Calculated properties

Crystal, Symmetry, Functional, Result
Sm₂YAu₃Sb₄, No. 9, r²SCAN, volume of the conventional unit cell (Z = 4) 990.8 Å³
type-I clathrate Ba₄Au₃Ge₂₀, -, SCAN, volume of the conventional unit cell (Z = 2) 1255 Å³; volume per atom 23.24 Å³
CsHgScCl₆, No. 149, r2SCAN+rVV10, volume of the conventional unit cell (9 atoms) 298.5 Å³
BaAl₂TiO₆, No. 155, MACE-MPA-0+D3(BJ) (machine-learned potential), "volume of the conventional unit cell (hexagonal axes, Z = 3) 328.1 Å³"
CuIn₃N₂S₂, No. 115, MACE-MPA-0 (machine-learned potential), volume of the conventional unit cell (Z = 1) 150.5 Å³; volume per atom 18.81 Å³
LaCoIr, No. 74, r²SCAN, volume of the conventional unit cell (12 atoms) 209.1 Å³
Au₈Zn₃, No. 12, GGA-PBEsol, volume of the conventional unit cell 356.0 Å³; number of formula units Z 2
Sc₂₄Mg₈B₃₂F₃, No. 156, r²SCAN, volume of the conventional unit cell (Z = 1) 879.0 Å³; volume per atom 13.12 Å³